First-principles data

Q: What does r²SCANh give for Sc₂Ti₂O₇ (C2/c)?
A: The total magnetic moment is 0.00 μB/formula unit.

Q: What does DFT-PBE give for Na₄VO₄F (P2₁)?
A: The total magnetic moment is 0.00 μB/formula unit.

Task: estimate the rev-vdW-DF2 result for (NO₂)(SO₃F) (R3m).
Answer: total magnetic moment 0.00 μB/formula unit

Q: What does DFT (r2SCAN) give for Ba2GaO3 (Pc)?
A: The total magnetic moment is 0.00 μB/formula unit.

Task: estimate the WC result for V₃Mn₃Sn₂ (Amm2) (remark: another spin order may be lower).
Answer: total magnetic moment 2.81 μB/formula unit

Q: What does DFT (r2SCAN) give for TiTaMn (Imma)?
A: The total magnetic moment is 0.49 μB/formula unit.

Task: estimate the DFT (r2SCAN) result for CuW₃Se₆ (Cmc2₁).
Answer: total magnetic moment 0.00 μB/formula unit

Q: What does DFT-PBEsol give for YTi₅Pt₅AuGe₆ (Pmm2)?
A: The total magnetic moment is 0.00 μB/formula unit.

Task: estimate the DFT (LDA) result for MnGe (P213) (remark: other calculations of this phase find no net moment).
Answer: total magnetic moment 1.99 μB/formula unit

Q: What does r²SCAN+U give for Y₃MoO₇ (C222₁) (remark: the magnetic order is undecided)?
A: The total magnetic moment is 1.00 μB/formula unit.

Q: What does r²SCAN+D3 give for iron digermanide (FeGe₂) (I4/mcm) (remark: in its own antiferromagnetic order)?
A: The total magnetic moment is 0.00 μB/formula unit.

Q: What does DFT (r2SCAN) give for NbBeB₄ (Cmmm)?
A: The total magnetic moment is 0.00 μB/formula unit.

Q: What does r²SCAN+rVV10 give for CsCaPt5Sb2 (P4/mmm)?
A: The total magnetic moment is 0.00 μB/formula unit.

Task: estimate the DFT (r2SCAN) result for magnesium difluoride (MgF₂) (I4₁/amd).
Answer: total magnetic moment 0.00 μB/formula unit

Task: estimate the r²SCAN0 result for B2 ZrRu (Pm-3m).
Answer: total magnetic moment 0.00 μB/formula unit

Task: estimate the hybrid DFT (HSE06) result for AuScS₂ (R-3m).
Answer: total magnetic moment 0.00 μB/formula unit

Task: estimate the DFT (r2SCAN) result for CsNbN2 (Fd-3m).
Answer: total magnetic moment 0.00 μB/formula unit

Task: estimate the DFT (r2SCAN) result for CsRbNiI5 (Imm2) (remark: another spin order may be lower).
Answer: total magnetic moment 1.00 μB/formula unit

Q: What does LDA+U give for VH4O2ICl (Cm) (remark: not the ground state)?
A: The total magnetic moment is 3.00 μB/formula unit.

Q: What does DFT (r2SCAN) give for Y8Ge5As (I-4)?
A: The total magnetic moment is 0.48 μB/formula unit.

Q: What does DFT-PBE give for LaZrPt (I4/mmm)?
A: The total magnetic moment is 0.00 μB/formula unit.

Q: What does hybrid DFT (HSE06) give for LiIn₃Mn₄Sn₄ (I4mm) (remark: another spin order may be lower)?
A: The total magnetic moment is 17.06 μB/formula unit.

Task: estimate the DFT (r2SCAN) result for GdMnSi (P4/nmm).
Answer: total magnetic moment 7.9 μB/formula unit

Q: What does r²SCAN+rVV10 give for Cd₅SbTe₄ (I-4m2)?
A: The total magnetic moment is 0.33 μB/formula unit.